crystal  space group  system  theory  remark  result
Sr2Ag4SnSb3  P-4m2, no. 115  -  r2SCAN+rVV10  -  wavelength of the dip in R(λ) 530 nm; reflectivity at the dip 35 %
Ta3GaN  Cmcm, no. 63  -  r²SCAN  -  magnitude of CQ(N) 1.01 MHz; highest ν_NQR(N) 0.956 MHz
Hg2Cd  I4/mmm, no. 139  -  r²SCAN  -  ε2^inter(0.5 eV) 29; ε2^inter(0.75 eV) 40; ε2^inter(1 eV) 56; ε2^inter(1.25 eV) 37; ε2^inter(1.5 eV) 20; ε2^inter(2 eV) 13
glassy Si24.5B16.3O30.8N28.4  -  -  r2SCAN+rVV10  a learned potential made the glass  cv (harmonic, 500 K) 1.05 J/g·K; cv (harmonic, 600 K) 1.14 J/g·K
AuSb2P  Cm, no. 8  -  r²SCAN  -  average atomic basin volume of gold from Bader analysis 23.3 Å3; average atomic basin volume of antimony from Bader analysis 23.8 Å3; average atomic basin volume of phosphorus from Bader analysis 21.6 Å3
CsSn2(AsO4)3  R-3, no. 148  -  HSE  -  calculated direct band gap 4.47 eV; mass density 4.78 g/cm³; ΔE vs. competing phases -14 meV atom⁻¹
MgHgS2  I-42d, no. 122  at T = 300 K  r²SCAN  -  median free path of the heat carriers 14 nm; median phonon group velocity (heat-carrying modes) 1.6 km s⁻¹; median τ of heat-carrying phonons 9.4 ps
ThIrSn  P-62m, no. 189  -  r²SCAN  -  total magnetic moment per atom 0.00 μB per atom
BaCrS3  P63/mmc, no. 194  -  r2SCAN+SOC  -  magnetocrystalline anisotropy constant 0.098 MJ/m³; magnetic anisotropy energy (MAE) 0.068 meV per magnetic atom
V2MoO4  Cc, no. 9  -  r2SCAN+U  -  modulus of elasticity in shear 93 GPa; Young's modulus E 240 GPa
CsRbOsCl4Br2  I-4m2, no. 119  -  r²SCAN  without LO-TO splitting  highest optical phonon frequency at Γ 332 cm⁻¹
Cs3Y2Br9  R-3c, no. 167  at T = 300 K  r2SCAN+rVV10  -  phonon frequency below which 50% of the heat is carried 24 cm⁻¹; phonon frequency below which 90% of the heat is carried 202 cm⁻¹